Calculated properties

Q: What does r²SCAN give for Sr2NiSn3 [Fmmm]?
A: The formation energy is -0.5 eV per atom.